Computed values

| formula | space group | method | net magnetic moment per formula unit [μB] |
|---|---|---|---|
| Y<sub>3</sub>CoZn | C2/m, monoclinic | DFT-r2SCAN | 0.00 |